Q: What does r²SCAN give for Ca2 In3 Sn3 (space group R-3m)?
A: The resistivity at 300 K of a square wire 8 nm wide in r2SCAN is 30.6 μΩ cm.

Task: estimate the r²SCAN result for B6 Os1 Re2 (space group P63/mmc).
Answer: resistivity at 300 K of a square wire 8 nm wide in r2SCAN 9.7 μΩ cm